DFT results

According to constrained RPA (on r2SCAN's bands without spin), perovskite KCoF3 in Pm-3m (bands: r2scan) has a cRPA Hubbard U for the frontier d bands of 8.6 eV, an on-site exchange interaction J of the frontier d bands in the constrained random-phase approximation of 0.66 eV, a U/W (cRPA, frontier d bands) of 2.71 and an interionic electron-transfer cost normalised to the hopping-induced spread of the orbitals of 5.60.